In4Al3P6As (Cm) / DFT-PBEsol / mean electron effective mass 0.11 electron masses
PuCoSb (F-43m) / DFT-r2SCAN / mean electron effective mass 10.00 electron masses
SrGeRuO5 (C2/c) / DFT-r2SCAN / mean electron effective mass 1.00 electron masses
C14H16O4S (P-1) / r²SCAN+rVV10 / mean electron effective mass 35.00 electron masses
AgZn(SeO4)2 (C2/m) / DFT-r2SCAN / mean electron effective mass 3.90 electron masses
Cs3TbEr2S6 (C2/m) / r²SCAN+rVV10 / mean electron effective mass 0.47 electron masses
AgAlSnSe4 (Imma) / DFT-r2SCAN / mean electron effective mass 0.13 electron masses
CsTlTaSI5 (Imm2) / DFT-r2SCAN (remark: doubtful) / mean electron effective mass 0.96 electron masses
RbTlMn2Br8 (P-3) / r²SCAN+U+rVV10 / mean electron effective mass 0.63 electron masses
Mg3(PO4)2·8H2O (C2/m) / r²SCAN+rVV10 / mean electron effective mass 0.48 electron masses
RuN3O3I (P6_3mc), lattice parameters set to RuN3O3Br values / LAK (remark: doubtful) / mean electron effective mass 6.75 electron masses
GaBN2 (P3m1), -1% biaxial strain in the (0001) plane / MVS / mean electron effective mass 0.38 electron masses
cubic perovskite RbTaO3, lattice parameters set to KTaO3 values / vdW-DF3-opt1 / mean electron effective mass 0.39 electron masses
MnFeCl5 (C2/c) / r²SCAN+U+rVV10 / mean electron effective mass 4.40 electron masses
ThTeS (Pnma) / r²SCAN+rVV10 / mean electron effective mass 0.73 electron masses
Li3SmDy2Se6 (C2/m) / DFT-r2SCAN / mean electron effective mass 0.44 electron masses
Ga2AlNP2 (I-4m2) / DFT-r2SCAN / mean electron effective mass 0.20 electron masses
C14H16N2O3S (Pc) / r²SCAN+rVV10 / mean electron effective mass 7.70 electron masses
InSeI (P3m1), lattice parameters set to InSeBr values / r²SCAN+D3(BJ) / mean electron effective mass 0.33 electron masses
WMo2STe3Se2 (Cm) / rVV10 (remark: doubtful) / mean electron effective mass 0.66 electron masses
Cs2La10Co2I17 (C2/m) / r²SCAN+rVV10 / mean electron effective mass 2.50 electron masses
Rb2CaVCl6 (Fm-3m) / r²SCAN+U+rVV10 / mean electron effective mass 2.20 electron masses
MnB2SiO6 (R-3) / DFT-PBEsol / mean electron effective mass 2.82 electron masses
C13H9MnNO5 (Imma) / r²SCAN+rVV10 / mean electron effective mass 4.80 electron masses